Calculated properties

According to r2SCAN + SOC, mobile holes (h⁺) in Ba2P7Br (space group P21/m) has an absolute Seebeck coefficient S(T = 600 K) at doping level N = 1e+18 cm⁻³ of 645 μV K⁻¹, an absolute Seebeck coefficient S(T = 600 K) at doping level N = 1e+19 cm⁻³ of 447 μV K⁻¹, an absolute Seebeck coefficient S(T = 600 K) at doping level N = 1e+20 cm⁻³ of 253 μV K⁻¹ and an absolute Seebeck coefficient S(T = 600 K) at doping level N = 1e+21 cm⁻³ of 78 μV K⁻¹.

At the r2SCAN + SOC level, electrons in Ba3SrGe2O8 (space group P-3m1) shows an absolute Seebeck coefficient S(T = 600 K) at doping level N = 1e+18 cm⁻³ of -467 μV K⁻¹, an absolute Seebeck coefficient S(T = 600 K) at doping level N = 1e+19 cm⁻³ of -273 μV K⁻¹ and an absolute Seebeck coefficient S(T = 600 K) at doping level N = 1e+20 cm⁻³ of -106 μV K⁻¹.

At the HSE06 + SOC level, electrons in the conduction band of Ni3InN (space group Pm-3m) shows an absolute Seebeck coefficient S(T = 600 K) at doping level N = 1e+18 cm⁻³ of 15 μV K⁻¹, an absolute Seebeck coefficient S(T = 600 K) at doping level N = 1e+19 cm⁻³ of 15 μV K⁻¹, an absolute Seebeck coefficient S(T = 600 K) at doping level N = 1e+20 cm⁻³ of 15 μV K⁻¹ and an absolute Seebeck coefficient S(T = 600 K) at doping level N = 1e+21 cm⁻³ of 12 μV K⁻¹.

According to HSE06 + SOC, electrons in BaSr2(AsO4)2 (space group R-3m) has an absolute Seebeck coefficient S(T = 600 K) at doping level N = 1e+18 cm⁻³ of -467 μV K⁻¹, an absolute Seebeck coefficient S(T = 600 K) at doping level N = 1e+19 cm⁻³ of -273 μV K⁻¹ and an absolute Seebeck coefficient S(T = 600 K) at doping level N = 1e+20 cm⁻³ of -106 μV K⁻¹.

According to r2SCAN + SOC, mobile holes (h⁺) in Mg3WN4 (space group Pmn21) has an absolute Seebeck coefficient S(T = 600 K) at doping level N = 1e+18 cm⁻³ of 802 μV K⁻¹, an absolute Seebeck coefficient S(T = 600 K) at doping level N = 1e+19 cm⁻³ of 604 μV K⁻¹, an absolute Seebeck coefficient S(T = 600 K) at doping level N = 1e+20 cm⁻³ of 406 μV K⁻¹ and an absolute Seebeck coefficient S(T = 600 K) at doping level N = 1e+21 cm⁻³ of 217 μV K⁻¹.

According to HSE06 + SOC, electrons in the conduction band of LaAg3Se3 (space group R-3) has an absolute Seebeck coefficient S(T = 600 K) at doping level N = 1e+18 cm⁻³ of -379 μV K⁻¹, an absolute Seebeck coefficient S(T = 600 K) at doping level N = 1e+19 cm⁻³ of -192 μV K⁻¹ and an absolute Seebeck coefficient S(T = 600 K) at doping level N = 1e+20 cm⁻³ of -62 μV K⁻¹.

At the HSE06 + SOC level, electrons in the conduction band of As2O5 (arsenic(V) oxide) (space group P212121) shows an absolute Seebeck coefficient S(T = 600 K) at doping level N = 1e+18 cm⁻³ of -466 μV K⁻¹, an absolute Seebeck coefficient S(T = 600 K) at doping level N = 1e+19 cm⁻³ of -271 μV K⁻¹ and an absolute Seebeck coefficient S(T = 600 K) at doping level N = 1e+20 cm⁻³ of -105 μV K⁻¹.

At the HSE06 + SOC level, electrons in KC6O3NH2Cl2 (space group P-1) (remark: The electrons are so heavy that they may hop rather than move in bands, which the calculation assumes) shows an absolute Seebeck coefficient S(T = 600 K) at doping level N = 1e+18 cm⁻³ of -753 μV K⁻¹, an absolute Seebeck coefficient S(T = 600 K) at doping level N = 1e+19 cm⁻³ of -554 μV K⁻¹, an absolute Seebeck coefficient S(T = 600 K) at doping level N = 1e+20 cm⁻³ of -356 μV K⁻¹ and an absolute Seebeck coefficient S(T = 600 K) at doping level N = 1e+21 cm⁻³ of -156 μV K⁻¹.

According to HSE06 + SOC, holes in C16H16CdO10S (space group C2) (remark: The holes are so heavy that they may hop rather than move in bands, which the calculation assumes) has an absolute Seebeck coefficient S(T = 600 K) at doping level N = 1e+18 cm⁻³ of 732 μV K⁻¹, an absolute Seebeck coefficient S(T = 600 K) at doping level N = 1e+19 cm⁻³ of 533 μV K⁻¹, an absolute Seebeck coefficient S(T = 600 K) at doping level N = 1e+20 cm⁻³ of 333 μV K⁻¹ and an absolute Seebeck coefficient S(T = 600 K) at doping level N = 1e+21 cm⁻³ of 118 μV K⁻¹.

According to r2SCAN + SOC, mobile holes (h⁺) in cubic rubidium hexaiodotellurate (remark: The undoped crystal's own electrons and holes change the coefficient by 10 μV/K or more up to 10¹⁸ per cm³ at 900 K, and the second set's often at heavier doping and lower temperature too. Those values hang on the gap, and on giving electrons and holes the same relaxation time. r2SCAN usually makes a gap too narrow. HSE06 gives these bands a gap of 1.51 eV) has an absolute Seebeck coefficient S(T = 600 K) at doping level N = 1e+18 cm⁻³ of 720 μV K⁻¹, an absolute Seebeck coefficient S(T = 600 K) at doping level N = 1e+19 cm⁻³ of 522 μV K⁻¹, an absolute Seebeck coefficient S(T = 600 K) at doping level N = 1e+20 cm⁻³ of 325 μV K⁻¹ and an absolute Seebeck coefficient S(T = 600 K) at doping level N = 1e+21 cm⁻³ of 133 μV K⁻¹.

At the r2SCAN + SOC level, mobile holes (h⁺) in rhombohedral lanthanum gallate shows an absolute Seebeck coefficient S(T = 600 K) at doping level N = 1e+18 cm⁻³ of 826 μV K⁻¹, an absolute Seebeck coefficient S(T = 600 K) at doping level N = 1e+19 cm⁻³ of 628 μV K⁻¹, an absolute Seebeck coefficient S(T = 600 K) at doping level N = 1e+20 cm⁻³ of 429 μV K⁻¹ and an absolute Seebeck coefficient S(T = 600 K) at doping level N = 1e+21 cm⁻³ of 234 μV K⁻¹.

According to r2SCAN + SOC, mobile holes (h⁺) in half-Heusler ThRhSb (remark: The undoped crystal's own electrons and holes change the coefficient by 10 μV/K or more up to 10¹⁹ per cm³ at 900 K, and the second set's often at heavier doping and lower temperature too. Those values hang on the gap, and on giving electrons and holes the same relaxation time. HSE06 gives these bands a gap of 1.15 eV) has an absolute Seebeck coefficient S(T = 600 K) at doping level N = 1e+18 cm⁻³ of 701 μV K⁻¹, an absolute Seebeck coefficient S(T = 600 K) at doping level N = 1e+19 cm⁻³ of 505 μV K⁻¹, an absolute Seebeck coefficient S(T = 600 K) at doping level N = 1e+20 cm⁻³ of 314 μV K⁻¹ and an absolute Seebeck coefficient S(T = 600 K) at doping level N = 1e+21 cm⁻³ of 158 μV K⁻¹.

At the HSE06 + SOC level, electrons in the conduction band of ThPtSn (space group F-43m) shows an absolute Seebeck coefficient S(T = 600 K) at doping level N = 1e+18 cm⁻³ of -661 μV K⁻¹, an absolute Seebeck coefficient S(T = 600 K) at doping level N = 1e+19 cm⁻³ of -463 μV K⁻¹, an absolute Seebeck coefficient S(T = 600 K) at doping level N = 1e+20 cm⁻³ of -270 μV K⁻¹ and an absolute Seebeck coefficient S(T = 600 K) at doping level N = 1e+21 cm⁻³ of -104 μV K⁻¹.

According to r2SCAN + SOC, mobile holes (h⁺) in ScAlCO (space group P63mc) has an absolute Seebeck coefficient S(T = 600 K) at doping level N = 1e+18 cm⁻³ of 669 μV K⁻¹, an absolute Seebeck coefficient S(T = 600 K) at doping level N = 1e+19 cm⁻³ of 471 μV K⁻¹, an absolute Seebeck coefficient S(T = 600 K) at doping level N = 1e+20 cm⁻³ of 277 μV K⁻¹ and an absolute Seebeck coefficient S(T = 600 K) at doping level N = 1e+21 cm⁻³ of 110 μV K⁻¹.

According to HSE06 + SOC, mobile holes (h⁺) in Cs2Hg3Ge2S8 (space group P-1) has an absolute Seebeck coefficient S(T = 600 K) at doping level N = 1e+18 cm⁻³ of 730 μV K⁻¹, an absolute Seebeck coefficient S(T = 600 K) at doping level N = 1e+19 cm⁻³ of 532 μV K⁻¹, an absolute Seebeck coefficient S(T = 600 K) at doping level N = 1e+20 cm⁻³ of 335 μV K⁻¹ and an absolute Seebeck coefficient S(T = 600 K) at doping level N = 1e+21 cm⁻³ of 146 μV K⁻¹.

According to r2SCAN + SOC, mobile holes (h⁺) in BGO (bismuth germanate) has an absolute Seebeck coefficient S(T = 600 K) at doping level N = 1e+18 cm⁻³ of 742 μV K⁻¹, an absolute Seebeck coefficient S(T = 600 K) at doping level N = 1e+19 cm⁻³ of 544 μV K⁻¹, an absolute Seebeck coefficient S(T = 600 K) at doping level N = 1e+20 cm⁻³ of 346 μV K⁻¹ and an absolute Seebeck coefficient S(T = 600 K) at doping level N = 1e+21 cm⁻³ of 153 μV K⁻¹.